{"formula": "Ga2CuAgTe2Se2", "sg": "#5", "xc": "B3LYP", "cell volume V (Z = 2) [Å³]": 446.0}
{"formula": "HfTi2CN2", "sg": "#156", "xc": "vdW-DF2", "cell volume V (6 atoms) [Å³]": 67.53}
{"formula": "InAu2Ba2", "sg": "#71", "xc": "r2SCAN+SOC", "cell volume V [Å³]": 306.8, "number of formula units Z": 2}
{"formula": "Zn4CdSTe4", "sg": "#82", "xc": "LDA+U", "cell volume V [Å³]": 516.1, "number of formula units Z": 2, "volume per atom [Å³]": 25.80}
{"formula": "urusovite (CuAlO5As)", "xc": "r2SCAN", "cell volume V [Å³]": 415.4, "number of atoms in the cell": 32}
{"formula": "GaIn3Pt4Nb3Ta", "sg": "#111", "xc": "r2SCAN+rVV10", "cell volume V [Å³]": 234.1, "number of formula units Z": 1}
{"formula": "GaAsO4", "sg": "#82", "xc": "PBEsol+U", "cell volume V (Z = 2) [Å³]": 189.2, "volume per atom [Å³]": 15.76}
{"formula": "BeCdHgZnS4", "sg": "Pm", "xc": "HSE06", "cell volume V (8 atoms) [Å³]": 167.7}
{"formula": "Ca5Zn2In", "sg": "I4/mcm", "xc": "r2SCAN", "cell volume V (32 atoms) [Å³]": 972.5, "volume per atom [Å³]": 30.39}
{"formula": "CrIrTe", "sg": "Cmcm", "xc": "vdW-DF2", "cell volume V (Z = 4) [Å³]": 274.8}
{"formula": "Rh3Y2LaC6", "sg": "#5", "xc": "HSE12+SOC", "cell volume V [Å³]": 330.5, "number of atoms in the cell": 24}
{"formula": "zinc-blende CdSe", "sg": "#216", "xc": "SCAN", "cell volume V (8 atoms) [Å³]": 229.7}